Calculated properties

Mg3CoPd2Sn3 (P-62m, hexagonal) by r2SCAN -> electric field gradient (EFG) V_zz at magnesium nuclei -0.62 ×10²¹ V/m², η of the EFG at Mg 0.44, abs(C_Q) for Mg 3.00 MHz, highest Mg NQR frequency 0.868 MHz, electric field gradient (EFG) V_zz at cobalt nuclei 9.70 ×10²¹ V/m², η of the EFG at Co 0.01
Ti3GaC (Pmmn, orthorhombic) by r2SCAN -> formation energy per atom -0.67 eV atom⁻¹
Sr2TaN3 (C2/c, monoclinic), strontium-on-tantalum antisite defect (SrTa) by r2SCAN with HSE06 band edges -> unpaired electron number in the q = +3 state 0.00, unpaired electron number in the q = +1 state 0.00, unpaired electron number in the q = 0 state 1, unpaired electron number in the q = -3 state 0.00
ScZr2Al (I4/mmm, tetragonal) by r2SCAN -> Re ε_r at 633 nm wavelength -3.3, ε_2 at 633 nm 26